rubidium zinc neptunium bromide (RbZn2NpBr8) [R-3, #148] by r²SCAN+rVV10 => net magnetic moment μ 0.33 μB per atom
CoTeO4 [P2/m, #10], absolute temperature 600 K by r²SCAN+U+rVV10 => median velocity of phonons carrying heat along the worst-conducting direction 1.3 km s⁻¹, median phonon scattering time for heat-carrying modes in the direction of poorest heat conduction 10 ps
RaMnS2 [Cmcm] by r²SCAN+rVV10 => nearest-neighbour bond length d(Mn–S) 2.35 Å, nearest-neighbour bond length d(Ra–S) 3.28 Å
nepheline (KNa3Al4Si4O16) by r2SCAN => O 2p electron count per atom (filled states) 5.2, oxygen 2p band centre (filled states only, valence band top at zero) -2.21 eV
zirconium titanium tantalum nitride (ZrTi2TaN4) [P2/m, #10] by r2SCAN => C_abs/V of a small sphere in water (400–700 nm) 51 μm²/μm³, C_abs/V of a small sphere in water (700–1350 nm) 1.1 μm²/μm³
Sb2STe2 [Cm], at 3 GPa by r²SCAN+D3(BJ) => theoretical energy gap 0.36 eV
Ba2SH2 [I4/mmm, #139] by PET-MAD-S 1.6 (machine-learned potential) => modulus of rigidity (Hill average) 20.82 GPa, VRH-averaged elastic modulus E 53.28 GPa, stiffness matrix element C11 87.35 GPa, stiffness matrix element C12 10.79 GPa, stiffness matrix element C13 21.09 GPa, stiffness matrix element C33 82.28 GPa
thorium rhodium silicide (ThRhSi3) [I4mm, #107] by PBEsol + spin-orbit coupling => square root of the mean-square Fermi velocity 0.54 ×10⁶ m/s, Allen–Dynes logarithmically averaged phonon energy 19 meV, coupling-weighted RMS phonon energy 26 meV, EPC constant λ × second moment of the phonon energy ⟨ω²⟩ 240 meV², phonon energy at which the cumulative electron-phonon coupling λ(ω) reaches half its total 18 meV, phonon cutoff energy 52 meV
Cs2Pu3O8(SeO3)2 [P-1, #2] by r2SCAN => theoretical minimum vertical gap between the valence and conduction bands 1.17 eV, theoretical fundamental gap including spin–orbit effects 1.09 eV
a-Ta0.91Y0.09O2.41 by r2SCAN (remark: a learned potential made the glass) => εs 18.610
potassium magnesium copper sulfide (KMgCuS2) [P2/c, #13], pressure: 3 GPa by PET-OMat-S+D3(BJ) (machine-learned potential) => volume 20.2 Å3/atom
silver zinc gallium sulfide (AgZn3GaS5) [P1, #1] by r2SCAN (remark: signs depend on the cell's orientation) => electronic EO coefficient r11^el 1.73 pm/V, electronic EO coefficient r21^el -0.63 pm/V, electronic EO coefficient r31^el -0.66 pm/V, electronic EO coefficient r53^el -0.65 pm/V, electronic EO coefficient r62^el -0.62 pm/V, electronic EO coefficient r22^el 0.21 pm/V